{"formula": "TiCu2Au", "sg": "F-43m", "xc": "DFT (r2SCAN)", "average Bader volume of Ti [Å^3]": 9.7, "average Bader volume of Cu [Å^3]": 13.1, "average Bader volume of Au [Å^3]": 20.9}
{"formula": "InNbO3", "sg": "R-3", "xc": "r2SCAN + spin-orbit coupling", "remark": "The undoped crystal's own electrons and holes change the coefficient by 10 μV/K or more up to 10¹⁸ per cm³ at 900 K, and the second set's often at heavier doping and lower temperature too. Those values hang on the gap, and on giving electrons and holes the same relaxation time. r2SCAN usually makes a gap too narrow. HSE06 gives these bands a gap of 1.53 eV", "intrinsic a-axis conductivity normalised by the relaxation time τ at 600 K [×10¹⁸ per Ω m s]": 0.00038, "intrinsic a-axis conductivity normalised by the relaxation time τ at 900 K [×10¹⁸ per Ω m s]": 0.021, "undoped conductivity σ along lattice vector c divided by scattering time τ at 600 K [×10¹⁸ per Ω m s]": 0.00026, "undoped conductivity σ along lattice vector c divided by scattering time τ at 900 K [×10¹⁸ per Ω m s]": 0.013}
{"formula": "Al3Se2S2", "sg": "C2/m", "xc": "DFT (r2SCAN)", "net magnetization [Bohr magnetons per atom]": 0.00}
{"formula": "La2SH4", "sg": "R-3m", "xc": "DSH", "calculated Eg (direct) [eV]": 3.377}
{"formula": "Ba8Cu3Au", "sg": "C2/m", "xc": "HSEsol+SOC", "remark": "doubtful: it includes the strain energy of another functional's geometry", "Ba2Cu–Ba2Au mixing energy (I4/mmm endmembers as reference) [meV atom⁻¹]": -3.222}
{"formula": "CuAl2O4", "sg": "P1", "xc": "r2SCAN+U", "Bader partial charge averaged over Cu sites [e]": 1.22, "Bader partial charge averaged over Al sites [e]": 2.58, "Bader partial charge averaged over O sites [e]": -1.60}
{"formula": "CsSnVBr6", "sg": "P312", "xc": "r2SCAN+U+rVV10", "minimum V–Br interatomic distance [angstrom]": 2.61, "minimum Sn–Br interatomic distance [angstrom]": 2.81, "minimum Cs–Br interatomic distance [angstrom]": 3.56}
{"formula": "Sr2MgRh3Zn4", "sg": "P-4m2", "xc": "DFT (r2SCAN)", "modulus of rigidity (G) [GPa]": 25.9, "Young modulus [GPa]": 70.0, "Poisson's ratio": 0.35, "theoretical density [g cm⁻³]": 6.55, "modulus of hydrostatic compression [GPa]": 77.3, "universal anisotropy": 0.51}
{"formula": "Zn7Sb", "sg": "P-6m2", "xc": "r2SCAN+SOC", "volume [A^3/atom]": 17.0}
{"formula": "Hf2NbMn", "sg": "P4/mmm", "xc": "DFT (r2SCAN)", "absolute local spin moment on Hf including SOC [μ_B]": 0.20, "absolute local spin moment on Mn including SOC [μ_B]": 3.68}
{"formula": "(ClF2)(BF4)", "sg": "P21/c", "xc": "r2SCAN+rVV10 shifted to the HSE06 gap", "589 nm refractive index along an indicatrix axis inclined at 10° to a": 1.43, "refractive index along the b axis at 589 nm": 1.49, "RI at 589 nm (close to the ab-plane normal)": 1.63}
{"formula": "YNi3Be2", "sg": "P6/mmm", "xc": "DFT (r2SCAN)", "unscreened intraband plasma energy [eV]": 4.90, "smallest eigenvalue of the unscreened plasma frequency tensor [eV]": 3.63, "lowest plasmon frequency [eV]": 11.54, "negative of the ratio of the real to the imaginary part of the permittivity at 633 nm": 1.0, "solar absorptance at zero transmittance [%]": 33, "luminous transmittance of a 10 nm thick film [%]": 36}
{"formula": "Ta2FeCo3", "sg": "R-3m", "xc": "DFT (r2SCAN)", "spectral reflectance R(λ) at 450 nm [%]": 58, "spectral reflectance R(λ) at 550 nm [%]": 58, "spectral reflectance R(λ) at 633 nm [%]": 60, "spectral reflectance R(λ) at 650 nm [%]": 60}
{"formula": "LiSrBS3", "sg": "Pnma", "case": "(010) facet", "xc": "DFT (r2SCAN)", "surface energy per unit area [J/m²]": 0.36}
{"formula": "BS", "sg": "R3m", "xc": "hybrid DFT (HSE06)", "calculated smallest valence-to-conduction band separation at the same k-point [eV]": 4.24, "calculated band-gap energy (incl. SOC) [eV]": 2.94, "measured": "BS (rhombohedral (r-BS), R-3m): optical gap 3.1 eV (powder, absorption onset at 400 nm, p-type, UV-vis absorption)"}
{"formula": "Co4GeAs3", "sg": "Pm", "xc": "DFT (r2SCAN)", "DOS at the Fermi level [per eV per atom]": 0.36}
{"formula": "Ti2GeH", "sg": "I4/mcm", "xc": "DFT (r2SCAN)", "spectral reflectance R(λ) at 450 nm [%]": 50, "spectral reflectance R(λ) at 550 nm [%]": 52, "spectral reflectance R(λ) at 633 nm [%]": 50, "spectral reflectance R(λ) at 650 nm [%]": 51}
{"formula": "Cu2O3", "sg": "R-3c", "xc": "DFT (r2SCAN)", "AFM ordering temperature (TN) [K]": 410, "mean-field ordering temperature [K]": 508, "Curie-Weiss temperature θCW [K]": -269}
{"formula": "Mg7NiO8", "sg": "R-3m", "case": "temperature: 300", "xc": "r2SCAN+U", "remark": "without scattering by spins", "largest principal value of the r2SCAN+U BTE lattice thermal conductivity tensor at 300 K [W/m-K]": 30.22, "directionally averaged isotopically pure lattice thermal conductivity κ_lat at 300 K from the Boltzmann transport equation with r²SCAN+U [W/m-K]": 27.91, "BTE-calculated LTC along the a axis at 300 K using r2SCAN+U [W/m-K]": 30.22, "lattice contribution to the thermal conductivity along b at 300 K (Peierls–Boltzmann equation, r2SCAN with a Hubbard U correction) [W/m-K]": 30.22, "r²SCAN+U Boltzmann transport lattice thermal conductivity κ_lat along [001] at 300 K [W/m-K]": 16.39}
{"formula": "Pt5SnSb", "sg": "P4/mmm", "xc": "DFT (r2SCAN)", "a-axis lattice constant [angstrom]": 4.005, "c [angstrom]": 7.680, "theoretical density [g cm⁻³]": 16.39, "average nearest-neighbor distance [angstrom]": 2.735}
{"formula": "Zr3Fe5Co3Al", "sg": "R3m", "xc": "r2SCAN + spin-orbit coupling", "orbital contribution to the Co magnetic moment with spins oriented along the c axis [μ_B]": 0.067, "local orbital moment on Co for spin quantisation along the a axis [μ_B]": 0.075}
{"formula": "C8H4N2S2", "sg": "P21/c", "xc": "PBEsol+D3(BJ)", "orientationally averaged effective hole mass (harmonic average) [m_e]": 2.589}
{"formula": "InSe", "sg": "I4/mmm", "xc": "HSE06 + spin-orbit coupling", "intrinsic Seebeck coefficient at 300 K with DOS scattering [μV K⁻¹]": 26, "intrinsic Seebeck coefficient at 600 K with DOS scattering [μV K⁻¹]": -26, "intrinsic Seebeck coefficient at 900 K with DOS scattering [μV K⁻¹]": -60}
{"formula": "Rb2Zn(SeO4)2·6H2O", "sg": "P21/c", "xc": "hybrid DFT (HSE06)", "calculated energy band gap [eV]": 6.04}